compound & space group & system & method & remark & result \\
\hline
orthorhombic Sr7Ag2Au2 & Imm2, #44 & - & r²SCAN & - & ρλ product along the least favorable axis 35.5 ×10⁻¹⁶ Ω m² \\
trigonal SrIr2P2 & P3221, #154 & free carriers (electrons) & r²SCAN + spin-orbit coupling & The undoped crystal's own electrons and holes change the coefficient by 10 μV/K or more up to 10¹⁸ per cm³ at 300 K, up to 10²⁰ at 600 K and up to 10²⁰ at 900 K, and the second set's often at heavier doping and lower temperature too. Those values hang on the gap, and on giving electrons and holes the same relaxation time. r2SCAN usually makes a gap too narrow. HSE06 gives these bands a gap of 0.51 eV & S at carrier concentration 1e+18 cm⁻³ and T = 900 K -56 μV/K; S at carrier concentration 1e+19 cm⁻³ and T = 900 K -67 μV/K; S at carrier concentration 1e+20 cm⁻³ and T = 900 K -157 μV/K; S at carrier concentration 1e+21 cm⁻³ and T = 900 K -152 μV/K \\